Calculated properties

## CoCl2·H2O (space group Pna21), (110) surface, Cl-terminated, with H beneath, from the bulk band edges
HSE06 results
surface electron affinity: 3.93 eV